Task: estimate the HSE06 result for Al$_{2}$VO$_{5}$ in No. 63.
Answer: unit cell volume 319.4 Å³, number of atoms in the cell 32 and volume per atom 9.980 Å³

Q: What does r2SCAN give for NiMnS$_{2}$ in No. 51?
A: The unit cell volume is 123.9 Å³ and the number of formula units Z is 2.

Q: What does PBEsol+D3(BJ) give for Ba$_{2}$ZnO$_{3}$ in No. 164?
A: The unit cell volume (Z = 1) is 96.87 Å³.

Task: estimate the r2SCAN result for CsLiTeCl6 in P312.
Answer: unit cell volume 302.4 Å³ and number of atoms in the cell 9

Task: estimate the PBEsol result for half-Heusler LiCdP in F-43m.
Answer: unit cell volume 220.7 Å³, number of formula units Z 4 and volume per atom 18.39 Å³

Task: estimate the PBE result for orthorhombic palladium monogermanide.
Answer: unit cell volume 132.7 Å³ and number of formula units Z 4

Task: estimate the SevenNet-l3i5 (machine-learned potential) result for CuZn$_{3}$O$_{4}$ in No. 8.
Answer: unit cell volume (Z = 2) 196.8 Å³

Task: estimate the r2SCAN result for ErPdAsP in No. 129.
Answer: unit cell volume (Z = 2) 147.4 Å³

Task: estimate the GFN1-xTB (tight binding) result for TaMo$_{2}$WSe$_{8}$ in No. 25.
Answer: unit cell volume 228.9 Å³, number of atoms in the cell 12 and volume per atom 19.08 Å³

Task: estimate the rev-vdW-DF2 result for NiO in Fm-3m.
Answer: unit cell volume (Z = 4) 72.08 Å³

Q: What does r2SCAN give for HgZn$_{3}$Se$_{2}$Te$_{2}$ in No. 8?
A: The unit cell volume (16 atoms) is 436.0 Å³.

Q: What does HSE06 give for Mg$_{2}$HgAs$_{2}$ in No. 156?
A: The unit cell volume (5 atoms) is 108.4 Å³ and the volume per atom is 21.68 Å³.